According to r²SCAN, tetragonal LaNiRhB₂C in I4̄m2 has a V/N of 12 A^3/atom.
At the r²SCAN level, rhombohedral TlMnSe₂ in R3̄m shows an average partial charge on thallium by Bader partitioning of 0.53 e, an average partial charge on manganese by Bader partitioning of 1.19 e and an average partial charge on selenium by Bader partitioning of -0.86 e.
At the r²SCAN level, wurtz-stannite Li₂CdSnS₄ shows a DOS effective mass md* of the conduction band of 0.30 mₑ, a 300 K effective density of conduction-band states NC of 4.1e+18 per cm³, a gap to the next-higher conduction band of 0.51 eV, a hole effective mass of 1.7 mₑ, a mh* (DOS) of 2.2 mₑ and an effective density of states for holes at T = 300 K of 7.9e+19 per cm³.
At the r²SCAN level, hexagonal Zr₄SnC₃ in P6₃/mmc shows an absorption cross section per unit volume of a small sphere in water from 400 to 700 nm of 15 μm²/μm³ and an absorption cross section per unit volume of a small sphere in water from 700 to 1350 nm of 5.3 μm²/μm³.